Crystal; Symmetry; Theory; Magnetic moment [μB/formula unit]
Co28Al; I-43m; r²SCAN; 50.15